DFT results

Formula; Space group; Theory; Conventional cell volume [Å³]; Number of atoms in the cell; Volume per atom [Å³]
orthorhombic PaVN3; Pnma, no. 62; r2SCAN; 223.6; 20; 11.18